{"formula": "UPt2Si2", "sg": "C2/m", "xc": "r2SCAN meta-GGA", "field gradient Vzz (Si) [×10²¹ V/m²]": -1.13}
{"formula": "C2H5BrN6PbS", "sg": "#14", "xc": "r2SCAN+rVV10", "field gradient Vzz (Br) [×10²¹ V/m²]": 7.09, "field gradient's asymmetry (Br)": 0.68, "quadrupole coupling size (Br) [MHz]": 52.9, "highest NQR line (Br) [MHz]": 28.5}
{"formula": "TiAu2Te3", "sg": "#12", "xc": "r2SCAN+rVV10", "field gradient Vzz (Ti) [×10²¹ V/m²]": -2.40, "field gradient's asymmetry (Ti)": 0.34, "quadrupole coupling size (Ti) [MHz]": 14.3, "highest NQR line (Ti) [MHz]": 3.03}
{"formula": "Mg3YCa2", "sg": "#123", "xc": "r2SCAN meta-GGA", "field gradient Vzz (Ca) [×10²¹ V/m²]": -0.50, "field gradient's asymmetry (Ca)": 0.00, "quadrupole coupling size (Ca) [MHz]": 0.495, "highest NQR line (Ca) [MHz]": 0.106, "field gradient Vzz (Y) [×10²¹ V/m²]": 2.56, "field gradient's asymmetry (Y)": 0.00}
{"formula": "IrRhLa2Ge2", "sg": "#26", "xc": "r2SCAN meta-GGA", "field gradient Vzz (Rh) [×10²¹ V/m²]": 11.4, "field gradient's asymmetry (Rh)": 0.07}
{"formula": "ZnHfS3O12", "sg": "#161", "xc": "r2SCAN meta-GGA", "field gradient Vzz (Zn) [×10²¹ V/m²]": 0.22, "field gradient's asymmetry (Zn)": 0.00, "quadrupole coupling size (Zn) [MHz]": 0.643, "highest NQR line (Zn) [MHz]": 0.193, "field gradient Vzz (Hf) [×10²¹ V/m²]": 2.08, "field gradient's asymmetry (Hf)": 0.00}
{"formula": "ReSnO4Cl", "sg": "#31", "xc": "r2SCAN+rVV10", "field gradient Vzz (Sn) [×10²¹ V/m²]": -14.3, "field gradient's asymmetry (Sn)": 0.39, "field gradient Vzz (Re) [×10²¹ V/m²]": 12.3, "field gradient's asymmetry (Re)": 0.10, "quadrupole coupling size (Re) [MHz]": 579, "highest NQR line (Re) [MHz]": 173}
{"formula": "NaNbN2", "sg": "R-3m", "xc": "r2SCAN meta-GGA", "field gradient Vzz (Na) [×10²¹ V/m²]": -1.02, "field gradient's asymmetry (Na)": 0.00, "quadrupole coupling size (Na) [MHz]": 2.55, "highest NQR line (Na) [MHz]": 1.28, "field gradient Vzz (Nb) [×10²¹ V/m²]": 1.53, "field gradient's asymmetry (Nb)": 0.00}
{"formula": "Zn2CoZr", "sg": "#63", "xc": "r2SCAN meta-GGA", "field gradient Vzz (Zr) [×10²¹ V/m²]": 6.20, "field gradient's asymmetry (Zr)": 0.41, "quadrupole coupling size (Zr) [MHz]": 26.4, "highest NQR line (Zr) [MHz]": 7.67, "field gradient Vzz (Co) [×10²¹ V/m²]": -3.74, "field gradient's asymmetry (Co)": 0.27}
{"formula": "SnCr2K2S6", "sg": "#12", "xc": "r2SCAN meta-GGA", "field gradient Vzz (K) [×10²¹ V/m²]": -2.75, "field gradient's asymmetry (K)": 0.13, "quadrupole coupling size (K) [MHz]": 4.01, "highest NQR line (K) [MHz]": 2.01, "field gradient Vzz (Cr) [×10²¹ V/m²]": 0.40, "field gradient's asymmetry (Cr)": 0.46}
{"formula": "Sn2GaPd3", "sg": "#63", "xc": "r2SCAN meta-GGA", "field gradient Vzz (Ga) [×10²¹ V/m²]": -4.49, "field gradient's asymmetry (Ga)": 0.01, "quadrupole coupling size (Ga) [MHz]": 18.6, "highest NQR line (Ga) [MHz]": 9.29, "field gradient Vzz (Sn) [×10²¹ V/m²]": -7.06, "field gradient's asymmetry (Sn)": 0.80}
{"formula": "Bi2IrSc4", "sg": "#140", "xc": "r2SCAN meta-GGA", "field gradient Vzz (Sc) [×10²¹ V/m²]": -1.25, "field gradient's asymmetry (Sc)": 0.06, "quadrupole coupling size (Sc) [MHz]": 6.63, "highest NQR line (Sc) [MHz]": 1.42, "field gradient Vzz (Bi) [×10²¹ V/m²]": 26.1}